{"compound": "hexagonal lanthanum oxide", "space_group": "P-3m1, #164", "system": "Hf-for-La substitution complexed with a vacant La site", "method": "DFT-HSE06", "remark": "the host may rearrange around v_La(0)", "E_b (Fermi level at the host's own trapped hole's level, positive means attraction) [eV]": 0.53}
{"compound": "germanium (Ge)", "system": "Al at a substitutional site complexed with B at a substitutional site", "method": "DFT-r2SCAN", "E_b (Al_{Ge}′ + B_{Ge}′ ⇌ (Al_{Ge}-B_{Ge})′′, positive means attraction) [eV]": -0.22}
{"compound": "bixbyite indium oxide", "system": "C-for-O substitution complexed with a Ti-for-In substitution", "method": "DFT-r2SCAN", "remark": "C_O–Ti_In(+7) has rearranged away from the named sites; the host may rearrange around C_O–Ti_In(+7); C_O–Ti_In(+7) may not be converged; C_O(+6) may not be converged", "E_b (C_{O}•••••• + Ti_{In}• ⇌ (C_{O}-Ti_{In})•••••••, positive means attraction) [eV]": -0.87}
{"compound": "wurtzite ZnO", "space_group": "P63mc", "system": "Li on Zn's site next to Si on Zn's site", "method": "DFT-HSE06", "remark": "Li_Zn probably holds its hole too weakly here", "E_b (E_F = E_v + E_g/2, positive means attraction) [eV]": 1.10, "E_b (n-type limit, E_F = E_c, positive means attraction) [eV]": 1.10}
{"compound": "4H-silicon carbide", "space_group": "P63mc, #186", "system": "Mg-for-Si substitution complexed with a P-for-Si substitution", "method": "DFT-HSE06", "E_b (Mg_{Si}× + P_{Si}• ⇌ (Mg_{Si}-P_{Si})•, positive means attraction) [eV]": 0.26, "E_b (Mg_{Si}′ + P_{Si}• ⇌ (Mg_{Si}-P_{Si})×, positive means attraction) [eV]": 0.64, "E_b (Mg_{Si}′′ + P_{Si}• ⇌ (Mg_{Si}-P_{Si})′, positive means attraction) [eV]": 1.00}
{"compound": "α-quartz silica", "space_group": "P3221, #154", "system": "vacant Si site complexed with a Li interstitial", "method": "PBE0", "remark": "the atom fills the vacancy; v_Si–Li_i(-3) may not be converged; v_Si(-4) may not be converged", "E_b (Va_{Si}′′′′ + Li_{i}• ⇌ (Va_{Si}-Li_{i})′′′, positive means attraction) [eV]": 5.80}
{"compound": "monoclinic hafnium oxide", "space_group": "P21/c, #14", "system": "Mg-for-Hf substitution complexed with a Sc-for-Hf substitution", "method": "PBE0", "remark": "the host may rearrange around Mg_Hf–Sc_Hf(+2); the host may rearrange around Mg_Hf(+1); the host may rearrange around Sc_Hf(+1)", "E_b (Mg_{Hf}• + Sc_{Hf}• ⇌ (Mg_{Hf}-Sc_{Hf})••, positive means attraction) [eV]": 0.68}
{"compound": "quartz-type germanium dioxide", "system": "F-for-O substitution complexed with a Si-for-Ge substitution", "method": "DFT-r2SCAN", "remark": "F_O–Si_Ge(-1) has rearranged away from the named sites", "E_b (F_{O}′ + Si_{Ge}× ⇌ (F_{O}-Si_{Ge})′, positive means attraction) [eV]": -0.38}
{"compound": "aluminum nitride (AlN)", "system": "Li-for-Al substitution complexed with a H interstitial", "method": "PBE0", "E_b (Li_{Al}× + H_{i}• ⇌ (Li_{Al}-H_{i})•, positive means attraction) [eV]": 1.43, "E_b (Li_{Al}′ + H_{i}• ⇌ (Li_{Al}-H_{i})×, positive means attraction) [eV]": 2.01, "E_b (Li_{Al}′′ + H_{i}• ⇌ (Li_{Al}-H_{i})′, positive means attraction) [eV]": 2.74, "E_b (Li_{Al}′′ + H_{i}′ ⇌ (Li_{Al}-H_{i})′′′, positive means attraction) [eV]": -0.86}
{"compound": "ZrSiO4", "space_group": "I41/amd", "system": "F on O's site next to Y on Zr's site", "method": "PBE0", "remark": "the host may rearrange around F_O–Y_Zr(-2); the host may rearrange around F_O(-1)", "E_b (F_{O}′ + Y_{Zr}′ ⇌ (F_{O}-Y_{Zr})′′, positive means attraction) [eV]": -0.13}
{"compound": "romarchite (tin monoxide)", "system": "In-for-Sn substitution complexed with an Y-for-Sn substitution", "method": "DFT-HSE06", "E_b (In_{Sn}′ + Y_{Sn}• ⇌ (In_{Sn}-Y_{Sn})×, positive means attraction) [eV]": 0.42}
{"compound": "anatase TiO2", "space_group": "I41/amd", "system": "Mg on Ti's site next to N on O's site", "method": "DFT-HSE06", "E_b (n-type limit, E_F = E_c, positive means attraction) [eV]": -0.53, "E_b (neutral pair from neutral constituents, positive means attraction) [eV]": 2.88}
{"compound": "zinc-blende GaAs", "space_group": "F-43m", "system": "Cu on Ga's site next to Mg on Ga's site", "method": "DFT-r2SCAN", "E_b (Cu_{Ga}× + Mg_{Ga}′ ⇌ (Cu_{Ga}-Mg_{Ga})′, positive means attraction) [eV]": -0.03, "E_b (Cu_{Ga}′ + Mg_{Ga}′ ⇌ (Cu_{Ga}-Mg_{Ga})′′, positive means attraction) [eV]": -0.18, "E_b (Cu_{Ga}′′ + Mg_{Ga}′ ⇌ (Cu_{Ga}-Mg_{Ga})′′′, positive means attraction) [eV]": -0.57}
{"compound": "zinc-blende ZnS", "space_group": "F-43m, #216", "system": "Cl-for-S substitution complexed with a vacant Zn site", "method": "DFT-r2SCAN", "remark": "the host may rearrange around Cl_S–v_Zn(+1)", "E_b (Cl_{S}• + Va_{Zn}× ⇌ (Cl_{S}-Va_{Zn})•, positive means attraction) [eV]": 0.82}
{"compound": "gallium nitride (GaN)", "system": "Mg-for-Ga substitution complexed with a vacant Ga site", "method": "DFT-HSE06", "remark": "Mg_Ga–v_Ga(+2) can rearrange into a lower defect; the host may rearrange around Mg_Ga–v_Ga(+2); Mg_Ga–v_Ga can rearrange into a lower defect", "E_b (p-type limit, E_F = E_v, positive means attraction) [eV]": 1.93}
{"compound": "HfSiO4", "space_group": "I41/amd", "system": "N on O's site next to P on Si's site", "method": "PBE0", "remark": "N_O–P_Si(+6) may not be converged; the host may rearrange around N_O–P_Si(+6); N_O(+5) may not be converged; the host may rearrange around N_O(+5)", "E_b (N_{O}••••• + P_{Si}• ⇌ (N_{O}-P_{Si})••••••, positive means attraction) [eV]": -1.40}
{"compound": "gallium phosphide (GaP)", "system": "Mg-for-Ga substitution complexed with a vacant P site", "method": "DFT-r2SCAN", "remark": "v_P can rearrange into a lower defect", "E_b (Mg_{Ga}′ + Va_{P}••• ⇌ (Mg_{Ga}-Va_{P})••, positive means attraction) [eV]": 1.27, "E_b (Mg_{Ga}′ + Va_{P}• ⇌ (Mg_{Ga}-Va_{P})×, positive means attraction) [eV]": 1.03, "E_b (Mg_{Ga}′ + Va_{P}× ⇌ (Mg_{Ga}-Va_{P})′, positive means attraction) [eV]": 0.90, "E_b (Mg_{Ga}′ + Va_{P}′ ⇌ (Mg_{Ga}-Va_{P})′′, positive means attraction) [eV]": 0.31, "E_b (Mg_{Ga}′ + Va_{P}′′ ⇌ (Mg_{Ga}-Va_{P})′′′, positive means attraction) [eV]": 0.23}
{"compound": "sinoite (disilicon dinitride oxide)", "system": "F-for-O substitution complexed with a vacant Si site", "method": "DFT-r2SCAN", "remark": "F_O–v_Si(-3) may not be converged; the host may rearrange around v_Si(-2); v_Si can rearrange into a lower defect", "E_b (F_{O}′ + Va_{Si}′′ ⇌ (F_{O}-Va_{Si})′′′, positive means attraction) [eV]": 5.12}
{"compound": "beta-gallium oxide", "space_group": "C2/m, #12", "system": "F-for-O substitution complexed with a N-for-O substitution", "method": "DFT-r2SCAN", "remark": "F_O–N_O(+4) may not be converged", "E_b (F_{O}• + N_{O}••• ⇌ (F_{O}-N_{O})••••, positive means attraction) [eV]": -1.15}
{"compound": "beta-silicon nitride", "system": "Al-for-Si substitution complexed with a Ti-for-Si substitution", "method": "DFT-r2SCAN", "E_b (Al_{Si}′ + Ti_{Si}× ⇌ (Al_{Si}-Ti_{Si})′, positive means attraction) [eV]": 0.01, "E_b (Al_{Si}′ + Ti_{Si}′ ⇌ (Al_{Si}-Ti_{Si})′′, positive means attraction) [eV]": -0.65}
{"compound": "rhombohedral perovskite lanthanum aluminate", "system": "lanthanum–oxygen divacancy", "method": "PBE0", "E_b (Va_{La}× + Va_{O}•• ⇌ (Va_{La}-Va_{O})••, positive means attraction) [eV]": 0.39, "E_b (Va_{La}′ + Va_{O}•• ⇌ (Va_{La}-Va_{O})•, positive means attraction) [eV]": 0.77, "E_b (Va_{La}′′ + Va_{O}•• ⇌ (Va_{La}-Va_{O})×, positive means attraction) [eV]": 0.99, "E_b (Va_{La}′′′ + Va_{O}•• ⇌ (Va_{La}-Va_{O})′, positive means attraction) [eV]": 1.26, "E_b (Va_{La}′′′ + Va_{O}• ⇌ (Va_{La}-Va_{O})′′, positive means attraction) [eV]": 0.55, "E_b (Va_{La}′′′ + Va_{O}× ⇌ (Va_{La}-Va_{O})′′′, positive means attraction) [eV]": -0.08}
{"compound": "cadmium telluride (CdTe)", "system": "As-for-Te substitution complexed with a Ga-for-Cd substitution", "method": "DFT-HSE06", "E_b (As_{Te}′ + Ga_{Cd}• ⇌ (As_{Te}-Ga_{Cd})×, positive means attraction) [eV]": 0.64}
{"compound": "gallium antimonide (GaSb)", "system": "Zn-for-Ga substitution complexed with a vacant Sb site", "method": "DFT-HSE06", "remark": "v_Sb can rearrange into a lower defect", "E_b (Zn_{Ga}′ + Va_{Sb}• + 2 h⁺ ⇌ (Zn_{Ga}-Va_{Sb})••, positive means attraction) [eV]": 0.82, "E_b (Zn_{Ga}′ + Va_{Sb}• ⇌ (Zn_{Ga}-Va_{Sb})×, positive means attraction) [eV]": 0.62}
{"compound": "indium phosphide (InP)", "system": "C-for-P substitution complexed with a vacant In site", "method": "DFT-HSE06", "remark": "C_P–v_In(0) can rearrange into a lower defect; C_P–v_In can rearrange into a lower defect; v_In(0) can rearrange into a lower defect; the host may rearrange around v_In(0); v_In can rearrange into a lower defect", "E_b (C_{P}′ + Va_{In}× + h⁺ ⇌ (C_{P}-Va_{In})×, positive means attraction) [eV]": 1.88}